Computed values

SrTe2 in Pa-3, cubic by HSE06 => computed least direct gap 2.57 eV
Sr4Sb2O9 in P2_1/c, monoclinic by r2SCAN => computed least direct gap 2.82 eV, computed band gap with spin-orbit coupling 2.77 eV
GaRhMoO6 in P4_2nm, tetragonal by HSE06 => computed least direct gap 1.51 eV, computed band gap with spin-orbit coupling 1.48 eV
C17H13N3O2S in P-1, triclinic by HSE06 => computed least direct gap 3.44 eV, computed band gap with spin-orbit coupling 3.28 eV
BaLa2In2Se7 in Pbam, orthorhombic by HSE06 => computed least direct gap 1.54 eV, computed band gap with spin-orbit coupling 1.48 eV
ZnBe2Te3 in Cc, monoclinic by HSE06 => computed least direct gap 3.14 eV
K2Pa2Te5 in Cmce, orthorhombic by HSE06 => computed least direct gap 0.51 eV
Cs2MoBrCl6 in P-1, triclinic by HSE06 => computed least direct gap 1.21 eV
Y3ZrO6 in R-3, rhombohedral by HSE06 => computed least direct gap 1.06 eV
KTl2YBr6 in R3 by HSE06 => computed least direct gap 4.92 eV, computed band gap with spin-orbit coupling 4.48 eV, computed least direct gap with spin-orbit coupling 4.56 eV
Ca2SeCl2 in R-3m by HSE06 => computed least direct gap 4.99 eV, computed band gap with spin-orbit coupling 4.21 eV, computed least direct gap with spin-orbit coupling 4.96 eV
C20H28S4 in P-1, triclinic by HSE06 => computed least direct gap 2.23 eV, computed band gap with spin-orbit coupling 2.23 eV